First-principles data

DFT-r2SCAN predicts that BaSnF4 (P4/mmm) has a unit cell volume (Z = 1) of 109.0 Å³.
DFT-PBEsol gives ordered CuBS0.5Te1.5 (#5) a volume of the unit cell of 304.4 Å³ and a number of atoms in the cell of 16.
SCAN+rVV10 predicts that PbHfO3 (Ima2) has a volume of the unit cell (20 atoms) of 295.5 Å³.
DFT-r2SCAN gives Cu3SnS4 (#121) a volume of the unit cell of 307.0 Å³, a number of formula units Z of 2 and a volume per atom of 19.19 Å³.
HISS predicts that kesterite CuAgZnSnS4 has a volume of the unit cell of 342.3 Å³ and a number of atoms in the cell of 16.
DFT-r2SCAN gives Pd2PbBi (#187) a volume of the unit cell of 89.12 Å³ and a number of formula units Z of 1.
r2SCAN+D3(BJ)-ATM predicts that GaB5N5As (P1) has a unit cell volume (Z = 1) of 148.8 Å³.
DFT-r2SCAN gives BeMnTe2 (I-42d) (remark: not the ground state) a unit cell volume (16 atoms) of 432.6 Å³ and a volume per atom of 27.04 Å³.
DFT-r2SCAN predicts that NbCrB2 (#38) has a cell volume (Z = 2) of 79.12 Å³.
PET-OMat-S (machine-learned potential) predicts that PbHgSnS3 (#156) has a conventional cell volume (6 atoms) of 147.3 Å³ and a volume per atom of 24.55 Å³.
DFT-r2SCAN predicts that UW4C4 (#83) has a volume of the unit cell (Z = 2) of 221.0 Å³ and a volume per atom of 12.28 Å³.
HSEsol gives SnGe2Se6 (Fdd2) a unit cell volume of 2183 Å³, a number of formula units Z of 8 and a volume per atom of 30.32 Å³.
LAK predicts that ST12 Ge has a unit cell volume (12 atoms) of 270.7 Å³.
DFT-r2SCAN gives CoIr3 (#221) a cell volume V of 54.16 Å³, a number of formula units Z of 1 and a volume per atom of 13.54 Å³.
DFT-r2SCAN gives La4In (#14) a unit-cell volume of 336.0 Å³ and a number of formula units Z of 2.
DFT (LDA) predicts that Ge2BiGaS5 (#156) (remark: doubtful: it relaxed to a cell whose proportions differ from the given one's by over 8%) has a cell volume V of 177.1 Å³ and a number of atoms in the cell of 9.
DFT-PBEsol predicts that Al2GaAs3 (#9) has a unit-cell volume (24 atoms) of 548.4 Å³.
DFT-PBE predicts that Rb5AgSe3 (#189) has a cell volume V of 383.2 Å³, a number of atoms in the cell of 9 and a volume per atom of 42.58 Å³.
DFT-PBE gives Ni4Cu3Al11 (#38) a cell volume V (36 atoms) of 514.8 Å³.
DFT-PBEsol gives In2GaAlAs4 (R3m) a cell volume V (hexagonal axes) of 609.6 Å³ and a number of formula units Z of 3.
DFT-r2SCAN gives ordered Al3.5Ga0.5CO4 (#8) a cell volume of 450.7 Å³ and a number of atoms in the cell of 36.
SevenNet-0+D3(BJ) (machine-learned potential) gives TaNbSb2 (#44) (remark: doubtful: it relaxed to a cell whose proportions differ from the given one's by over 8%) a cell volume of 164.0 Å³, a number of formula units Z of 2 and a volume per atom of 20.50 Å³.
DFT-r2SCAN predicts that zinc-blende GaSb (F-43m) has a unit cell volume of 230.6 Å³ and a number of formula units Z of 4.
DFT (LDA) predicts that InAlN2 (#156) has a cell volume of 50.28 Å³ and a number of formula units Z of 1.
DFT-r2SCAN predicts that Hg3Zn3Se3STe2 (Cm) has a unit cell volume of 657.5 Å³ and a number of formula units Z of 2.
PET-OMat-S (machine-learned potential) gives MnPd10 (#12) a cell volume V (22 atoms) of 334.1 Å³.
DFT-PBEsol gives GeSi9 (#44) a unit-cell volume of 406.0 Å³, a number of formula units Z of 2 and a volume per atom of 20.30 Å³.
r2SCAN+D3(BJ) predicts that Sb2O3 (#11) has a cell volume V (20 atoms) of 349.2 Å³.
DFT-r2SCAN gives ZrScTi2Ni8In4 (#139) a unit cell volume (Z = 2) of 468.9 Å³.
BEEF-vdW predicts that CrB-type CaSi (#63) has a volume of the unit cell of 190.6 Å³, a number of atoms in the cell of 8 and a volume per atom of 23.83 Å³.
PET-MAD-S 1.6 (machine-learned potential) gives WVGeSi3 (#38) a conventional cell volume of 160.2 Å³ and a number of atoms in the cell of 12.
DFT-r2SCAN gives Pt10Au5B2 (#157) a cell volume V (Z = 1) of 256.7 Å³ and a volume per atom of 15.10 Å³.